- orthorhombic SnVF5 in #71: hybrid DFT (HSE06) magnitude of the largest V magnetic moment within atomic spheres 1.53 μ_B
- triclinic Ni2Ti3V(PO4)6 in #1: hybrid DFT (HSE06) magnitude of the largest Ni magnetic moment within atomic spheres 1.78 μ_B, magnitude of the largest V magnetic moment within atomic spheres 1.52 μ_B, magnitude of the largest Ti magnetic moment within atomic spheres 0.69 μ_B
- monoclinic manganese chromate in #12: hybrid DFT (HSE06) magnitude of the largest Mn magnetic moment within atomic spheres 4.12 μ_B, magnitude of the largest Cr magnetic moment within atomic spheres 0.13 μ_B
- BaCeCl5 in C2/c: hybrid DFT (HSE06) magnitude of the largest Ce magnetic moment within atomic spheres 0.98 μ_B
- rhombohedral Li2MgMnF6 in #146: hybrid DFT (HSE06) magnitude of the largest Mn magnetic moment within atomic spheres 4.24 μ_B
- rhombohedral Li8SbS6 in #148: hybrid DFT (HSE06) magnitude of the largest Sb magnetic moment within atomic spheres 0.15 μ_B
- monoclinic Ra2Cu(PO4)2 in #12: hybrid DFT (HSE06) magnitude of the largest Cu magnetic moment within atomic spheres 0.76 μ_B
- Ag3RhCl2F6 in C2/m: hybrid DFT (HSE06) magnitude of the largest Rh magnetic moment within atomic spheres 0.55 μ_B, magnitude of the largest Ag magnetic moment within atomic spheres 0.25 μ_B, magnitude of the largest Cl magnetic moment within atomic spheres 0.14 μ_B
- CaV3O5 in P21/m: hybrid DFT (HSE06) magnitude of the largest V magnetic moment within atomic spheres 2.06 μ_B
- tetragonal Ti4O5 in #87: hybrid DFT (HSE06) magnitude of the largest Ti magnetic moment within atomic spheres 0.85 μ_B
- tetragonal FePtInO6 in #102: hybrid DFT (HSE06) magnitude of the largest Fe magnetic moment within atomic spheres 3.98 μ_B, magnitude of the largest Pt magnetic moment within atomic spheres 0.60 μ_B, magnitude of the largest O magnetic moment within atomic spheres 0.20 μ_B
- monoclinic CuSiF6·4H2O in #14: hybrid DFT (HSE06) magnitude of the largest Cu magnetic moment within atomic spheres 0.80 μ_B
- monoclinic NaFeCl5 in #15: hybrid DFT (HSE06) magnitude of the largest Fe magnetic moment within atomic spheres 3.64 μ_B
- rhombohedral Na2IrTeO6 in #146: hybrid DFT (HSE06) magnitude of the largest Ir magnetic moment within atomic spheres 0.49 μ_B, magnitude of the largest O magnetic moment within atomic spheres 0.12 μ_B
- orthorhombic Nd3Ti4O12 in #62: hybrid DFT (HSE06) (remark: 4f moments left out) magnitude of the largest Ti magnetic moment within atomic spheres 0.32 μ_B
- CsRbAgF4 in Cmcm: hybrid DFT (HSE06) magnitude of the largest Ag magnetic moment within atomic spheres 0.62 μ_B, magnitude of the largest F magnetic moment within atomic spheres 0.13 μ_B
- monoclinic FeSnWO6 in #15: hybrid DFT (HSE06) magnitude of the largest Fe magnetic moment within atomic spheres 3.52 μ_B
- monoclinic AgCu2SnF8 in #12: hybrid DFT (HSE06) magnitude of the largest Cu magnetic moment within atomic spheres 0.44 μ_B
- orthorhombic Ba2YSb2 in #72: hybrid DFT (HSE06) magnitude of the largest Y magnetic moment within atomic spheres 0.31 μ_B
- monoclinic NiMn5Cl12 in #12: hybrid DFT (HSE06) magnitude of the largest Mn magnetic moment within atomic spheres 4.50 μ_B, magnitude of the largest Ni magnetic moment within atomic spheres 1.70 μ_B
- tetragonal Cs2MnAuBr6 in #139: hybrid DFT (HSE06) magnitude of the largest Mn magnetic moment within atomic spheres 4.35 μ_B, magnitude of the largest Au magnetic moment within atomic spheres 0.32 μ_B
- monoclinic Cu(BF4)F in #15: hybrid DFT (HSE06) magnitude of the largest Cu magnetic moment within atomic spheres 0.82 μ_B
- monoclinic AgIrF6 in #12: hybrid DFT (HSE06) magnitude of the largest Ir magnetic moment within atomic spheres 0.93 μ_B, magnitude of the largest F magnetic moment within atomic spheres 0.14 μ_B
- SrMg14NiO16 in Pmmm: hybrid DFT (HSE06) magnitude of the largest Ni magnetic moment within atomic spheres 1.66 μ_B